DFT results

r2SCAN gives B2 LaMg (Pm-3m) a net magnetic moment of 0.00 μB/formula unit. r2SCAN+U gives FeSbOF6 (C2) a net magnetic moment of 0.00 μB/formula unit. r2SCAN+U gives rhombohedral CaCo3Fe8O16 (R3m) a net magnetic moment of 31.00 μB/formula unit. PBEsol gives tetragonal FeCoNi (I4mm) a net magnetic moment of 4.91 μB/formula unit. r2SCAN gives tetragonal LaCuSb2 (P4/nmm) a net magnetic moment of 0.00 μB/formula unit. r2SCAN+rVV10 gives Mg2SnSe4 (P2/m) a net magnetic moment of 0.00 μB/formula unit. r2SCAN+rVV10 predicts that CoCuAl (P21/m) (remark: another spin order may be lower) has a net magnetic moment of 1.71 μB/formula unit. r2SCAN gives tetragonal Pt2Ge (I4/mmm) a net magnetic moment of 0.00 μB/formula unit.